Simulation summary

When ZrIr (space group Pm-3m) is calculated with BEEF-vdW, the magnetic moment is 0.00 μB per atom.
When Na<sub>2</sub>EuIO<sub>6</sub> (space group P2<sub>1</sub>/c) is calculated with r2SCAN meta-GGA, the absolute value of the spin moment μ<sub>S</sub> at the Eu site (SOC included) is 5.90 Bohr magnetons and the total spin magnetic moment with spin-orbit coupling is 5.98 μB per formula unit.
When Ba2UPuO6 (space group I4/m) is calculated with r²SCAN+U, the shortest U–O bond length is 2.16 Å, the shortest Pu–O bond length is 2.32 Å and the shortest Ba–O bond length is 2.78 Å.
When the W<sub>3</sub>Se<sub>2</sub>S<sub>4</sub>(0001) surface (space group P3m1) (Se termination above W, Se and S, from the bulk band edges) is calculated with r²SCAN+rVV10, the surface electron affinity (EA) is 4.16 eV.
When Sc<sub>2</sub>ZrTiCu<sub>8</sub> (space group I4/mmm) is calculated with PET-OMat-S (machine-learned potential) (remark: without LO-TO splitting), the ω<sub>max</sub>(Γ) is 266 cm^-1.
When Al replacing Ge (AlGe) (site 2 of 2) in Ge<sub>2</sub>ZrTiO<sub>6</sub> (space group R3m) (1 in 6) is calculated with r2SCAN meta-GGA, the total spin magnetic moment of the cell is 1.001 Bohr magnetons and the largest atomic spin magnetic moment is 0.236 Bohr magnetons.
When Li2Te2O5 (space group P21/c) is calculated with r²SCAN+rVV10, the electron band mass is 3.40 mₑ.
We ran HSE06 hybrid DFT on Bi replacing Ge (BiGe) in Sc<sub>4</sub>Ru<sub>7</sub>Ge<sub>6</sub> (space group Im-3m) (1 in 12) (remark: doubtful: it includes the strain energy of another functional's geometry) and found that its substitutional energy is 1.13 eV.
When NaTl<sub>2</sub>PuCl<sub>6</sub> (space group P2<sub>1</sub>/c) is calculated with r²SCAN+U, the number of electrons in occupied 3p states per Cl atom is 5.4 and the Cl 3p-band center vs. VBM (occupied states) is -2.69 eV.
When Rb<sub>5</sub>Fe<sub>3</sub>O<sub>6</sub> (space group I-42d) is calculated with r2SCAN meta-GGA, the Curie transition temperature is 447 K, the mean-field transition temperature T<sub>MF</sub> is 1000 K, the Weiss constant θ is -951 K, the energy width of the spin-wave spectrum is 162 meV, the spin wave stiffness D is 660 meV Å² and the A<sub>ex</sub> is 2.9 pJ/m.
We ran r2SCAN meta-GGA on La<sub>2</sub>MgNi<sub>3</sub>P<sub>4</sub> (space group P-4m2) and found that its real relative permittivity (n² − k²) at 633 nm is 5.2 and its imaginary part of the dielectric constant at a wavelength of 633 nm is 14.
We ran r2SCAN meta-GGA on CoGaAl (space group Pnma) and found that its resistivity–mean free path product along the worst axis is 28.8 ×10⁻¹⁶ Ω m².
When LaSc2Ge4 (space group Immm) is calculated with r2SCAN meta-GGA, the absolute value of the nuclear quadrupole coupling constant of scandium is 0.469 MHz and the Sc NQR frequency ν<sub>NQR</sub> (highest line) is 0.100 MHz.
We ran r2SCAN meta-GGA on KYS<sub>2</sub> (space group P-3m1) (on the lattice of KBiS2) and found that its strong optical absorption onset E<sub>onset</sub> at 10 μm⁻¹ is 3.687 eV, its power reflection coefficient at 589 nm is 15.44 %, its n(589 nm) is 2.294, its optical constant k at λ = 589 nm is 0.000, its n(193 nm) is 2.325 and its optical constant k at λ = 193 nm is 1.740.
We ran GW (G0W0@r²SCAN) on NaHS (space group I4/m) (+1.2% biaxial strain in the (001) plane) and found that its calculated E<sub>g</sub> is 5.03 eV.
When Pd<sub>4</sub>AuCuSn<sub>4</sub> (space group Pm) is calculated with BEEF-vdW, the average volume per atom is 20.2 Å3/atom.
When Ag<sub>2</sub>MnSiSe<sub>4</sub> (space group I-42m) is calculated with r²SCAN+rVV10 shifted to the HSE06 gap, the calculated onset–gap separation (E<sub>onset</sub> − E<sub>gap</sub>) is 0.05 eV, the threshold energy for direct absorption of 10 per micrometer is 2.89 eV, the α<sub>dir</sub>(589 nm) is 3.3 per μm and the ideal solar cell efficiency for a 0.5 μm thick absorber with direct absorption only is 23.6 %.
We ran r²SCAN+SOC on ScVFe2 (space group P4/mmm) and found that its vanadium orbital moment m<sub>orb</sub> for S ∥ c is -0.023 Bohr magnetons and its V orbital moment for magnetization along the a axis is -0.027 Bohr magnetons.
In experiments on NaN3 (R-3m), the static permittivity is 6.4. When NaN<sub>3</sub> (space group I4/mcm) is calculated with r2SCAN meta-GGA, the static dielectric constant ε<sub>0</sub> is 7.1.
We ran HSE06 hybrid DFT on K<sub>3</sub>La(PO<sub>4</sub>)<sub>2</sub> (space group P2<sub>1</sub>/m) and found that its calculated minimum direct energy gap is 6.84 eV and its calculated electronic band gap E<sub>g</sub> with SOC included is 6.77 eV.
We ran DFT (PBEsol) on ordered In<sub>0.6</sub>Ga<sub>0.4</sub>As (space group R3m) (+3% biaxial strain in the (0001) plane) and found that its lowest q = 0 optical phonon frequency ν<sub>opt</sub> (minus sign if imaginary) is 33.04 cm^-1.
We ran r²SCAN with HSE06 band edges on vanadium replacing Zn in ZnWO<sub>3</sub>F<sub>2</sub> (space group Cmcm) (in the growth that favours it most) and found that its defect formation energy at the valence band maximum (q = +3) is -8.12 eV, its defect formation energy at the valence band maximum (q = +2) is -6.34 eV, its defect formation energy at the valence band maximum (q = +1) is -3.60 eV and its defect formation energy at the valence band maximum (q = 0) is 0.31 eV.
We ran r²SCAN+D3(BJ)-ATM on In<sub>3</sub>AlPSb<sub>3</sub> (space group R3m) (on the lattice of Ga3AlPSb3) and found that its electronic density of states near the Fermi level (within about 0.2 eV) is 0.021 states/eV per atom.
We ran r²SCAN+rVV10 on the (110) surface of La3MgO (space group Pm-3m) (ending in half a plane of La over LaMgO) and found that its directionally averaged tensile surface stress is 0.5 N/m.
We ran r2SCAN meta-GGA on ZnTiF<sub>6</sub> (space group R-3) (at 300 K) and found that its κ<sub>L</sub>,a is 3.2 W/(m K), its κ<sub>ph</sub> ∥ b is 3.2 W/(m K) and its c-axis lattice thermal conductivity is 4.3 W/(m K).
We ran HSE06+BSE on NaCaIrH<sub>6</sub> (space group P4/nmm) (+1.6% biaxial strain in the (001) plane, other dimensions held) and found that its n<sub>BSE</sub>(589 nm) is 2.115.
When La<sub>5</sub>YIn<sub>3</sub> (space group P6<sub>3</sub>/mcm) is calculated with r2SCAN meta-GGA, the shortest La–In bond length is 3.22 Å, the minimum La–La interatomic distance is 3.55 Å and the minimum Y–Y interatomic distance is 3.55 Å.
When the Zr<sub>3</sub>SnO<sub>8</sub>(201) surface (space group P-4m2) is calculated with r2SCAN meta-GGA, the surface energy σ is 1.14 J/m2.
When Sr<sub>3</sub>ZnGa<sub>2</sub> (space group Cmmm) is calculated with r2SCAN meta-GGA, the shortest Sr–Ga bond length is 3.35 Å and the shortest Sr–Zn bond length is 3.36 Å.
We ran r2SCAN meta-GGA on L12 LaSn<sub>3</sub> and found that its density is 7.43 g/cm³, its energy above the convex hull of competing phases is 3 meV per atom, its E<sub>coh</sub> is 3.99 eV/atom and its total DOS at the Fermi energy is 0.71 per eV per atom.
When Cd4LaZn (space group Pmma) is calculated with DFT (PBEsol), the density is 8.120 g/cm³, the avg. NN distance r<sub>NN</sub> is 2.802 Å, the lattice constant a is 7.851 Å, the b lattice parameter is 4.448 Å, the length of lattice vector c is 7.659 Å and the average first-shell bond length around the Cd site is 3.142 Å.
When Mg<sub>3</sub>CoAl<sub>3</sub>Si<sub>2</sub> (space group P-62m) is calculated with r2SCAN meta-GGA, the colour parameter L* is 83, the colour parameter a* is 0.00, the CIELAB b* (+ yellow, − blue) is -2 and the CIELAB chroma is 2.